With PBEsol, we obtain for Mg₂Zn₄Se₃Te₃ [P3m1, No. 156] (remark: doubtful) a one-third of the trace of the high-frequency dielectric tensor of 7.350, an average κL at 300 K of 5.423 W/(m·K), a κL perpendicular to c at 300 K of 6.285 W/(m·K), a κL,c(300 K) of 3.698 W/(m·K), an isotopically pure lattice thermal conductivity κ_pure at 300 K, averaged over x, y and z of 5.594 W/(m·K) and a direction-averaged n(0) of 2.711. With r2SCAN+D4, we obtain for CsSrBiBr₆ [P312, No. 149] (-0.8% (112̄0) biaxial strain) a one-third of the trace of the high-frequency dielectric tensor of 2.906 and a direction-averaged n(0) of 1.705.